Task: estimate the r2SCAN result for the (011) face of VAg2BaS4 (No. 23) (outermost layer a half-occupied layer of Ba, subsurface S).
Answer: work function 3.3 eV

Q: What does r²SCAN + spin-orbit coupling give for C14H9MnO7 (No. 2)?
A: The valence spin splitting is 0.00 meV, the valence spin splitting coefficient α is 0.00 eV Å, the conduction spin splitting is 0.00 meV and the conduction spin splitting coefficient α is 0.00 eV Å.

Task: estimate the EAM (force field) result for Pt3Zr5 (No. 115).
Answer: lowest optical phonon at the zone centre (negative if imaginary) 22.96 cm⁻¹

Q: What does HSE06 give for interstitial H in RbBe2P3O10 (C2/c)?
A: The transition level above valence band (+1/-1) is 4.17 eV and the transition level below conduction band (+1/-1) is 3.43 eV.

Task: estimate the r2SCAN result for SrAg2ZnF6 (P21/c).
Answer: electron effective mass 0.50 m_e

Q: What does r2SCAN give for Ga3ZnBa (No. 119)?
A: The colour CIELAB (L*) is 80, the colour CIELAB (a*) is -2, the colour CIELAB (b*) is -1 and the colour CIELAB (C*) is 2.

Q: What does r2SCAN give for Ca2Ga3Al2 (C2/m)?
A: The permittivity at 633 nm (ε1) is -0.51 and the permittivity at 633 nm (ε2) is 27.

Task: estimate the r2SCAN result for Pt9Sc2Sr (No. 166).
Answer: states at Fermi level with spin-orbit coupling 0.72 per eV per atom

Task: estimate the DD-RSH-CAM result for a N vacancy defect (VN) in MoSrN3 (No. 1) (site 1a at 0.65 0.38 0.68).
Answer: transition level above valence band (+2/+1) 0.84 eV, transition level below conduction band (+2/+1) 0.72 eV, transition level above valence band (+1/0) 1.01 eV and transition level below conduction band (+1/0) 0.54 eV

Q: What does N12 give for InPS3Se (No. 1) (-1.5% uniaxial strain along [001])?
A: The energy relative to the unstrained cell is 0.805 meV/atom and the uniaxial stress, positive in tension is -0.537 GPa.

Task: estimate the r²SCAN+rVV10 result for RaNa2P2 (No. 139).
Answer: nearest neighbours (P–P) 2.30 Å, nearest neighbours (Na–P) 2.92 Å and nearest neighbours (Ra–P) 3.50 Å

Q: What does r2SCAN give for GaAu4Cu3 (No. 65)?
A: The absorption of a small sphere in water (400 to 700 nm) is 20 μm²/μm³ and the absorption of a small sphere in water (700 to 1350 nm) is 2.9 μm²/μm³.

Q: What does GW (G0W0 from r²SCAN) give for MgC2 (P42/mnm) (+1.5% biaxial strain in the (110) plane, other dimensions held)?
A: The calculated band gap is 4.7 eV.

Q: What does r2SCAN give for Pt2Y5As (No. 140)?
A: The plasma frequency is 2.03 eV, the rms Fermi velocity is 2.37 ×10⁵ m/s, the resistivity times mean free path is 30.8 ×10⁻¹⁶ Ω m², the lowest plasma frequency is 1.98 eV, the highest plasma frequency is 2.06 eV and the resistivity times mean free path along best axis is 29.8 ×10⁻¹⁶ Ω m².

Q: What does r²SCAN+U give for V3IrO9 (No. 15)?
A: The shear modulus is 27 GPa and the Young's modulus is 69 GPa.

Task: estimate the HSE06 result for Ta at the Zr position (TaZr) in monoclinic zirconia (remark: further charges may be stable).
Answer: zero phonon line (hole capture at charge 0) 4.57 eV, relaxation energy (hole capture at charge 0) 0.84 eV, mean phonon energy (hole capture at charge 0) 81 meV, lower bound on the Huang Rhys factor (hole capture at charge 0) 10.4, classical barrier to nonradiative capture (hole capture at charge 0) 4.11 eV and emission peak if radiative (hole capture at charge 0) 3.72 eV

Task: estimate the r²SCAN with HSE06 band edges result for O vacancy in Zn2SnO4 (Cmmm) (site 4j at 0 0.28 0.5) (remark: further charges may be stable).
Answer: transition level above valence band (+2/0) 1.86 eV and transition level below conduction band (+2/0) 0.62 eV

Q: What does r²SCAN+rVV10 give for Al15Nb2TaZr2 (No. 139)?
A: The work of adhesion to Al(001) by r2SCAN+rVV10 is 3.71 J/m².

Q: What does r²SCAN+rVV10 give for the (001) face of C22H20CuN4O6 (No. 2) (outermost layer H (out of CH), subsurface O, H, CN (out of C2N), C, H, C, C (out of C2N), H, C (out of CH) and H)?
A: The moment within spheres of topmost atoms (Cu) is 0.64 μB.

Q: What does r2SCAN give for InZn2Au4Mg (No. 166)?
A: The colour CIELAB (L*) is 92, the colour CIELAB (a*) is -2, the colour CIELAB (b*) is -1 and the colour CIELAB (C*) is 2.

Task: estimate the HSE06 + spin-orbit coupling result for the junction between Ge and AlAs, strained to Ge (110) (remark: this method failed a lab check: barrier for electrons).
Answer: electron barrier from the first layer into the second -0.006 eV
In experiments on the interface of Ge with AlAs, the conduction band offset is 0.55 eV (AlAs's edge is the higher, 300 K).

Q: What does r²SCAN with HSE06 band edges give for N at the S position (NS) in CdCu2GeSe2S2 (No. 5)?
A: The unpaired electrons (charge 0) is 1 and the unpaired electrons (charge -1) is 0.00.

Q: What does r2SCAN give for dimanganese boride (Mn2B) (No. 70) (-1.5% biaxial strain in the (100) plane)?
A: The lattice constant a is 4.141 Å, the lattice constant b is 6.971 Å, the lattice constant c is 13.95 Å, the density is 7.960 g/cm³, the mean distance to the nearest neighbour is 2.086 Å and the shortest distance from B to its first shell of neighbours is 2.027 Å.
In the lab, unstrained Mn2B (orthorhombic, FeCrB type, Fddd) shows a density of 7.19 g/cm³ (single crystal, X-ray diffraction).

Q: What does r2SCAN give for Pt2PdCdO6 (No. 65)?
A: The energy above hull is 0.0 meV/atom, the cohesive energy is 4.21 eV/atom, the density is 10.02 g/cm³ and the formation energy with spin-orbit coupling is -0.865 eV/atom.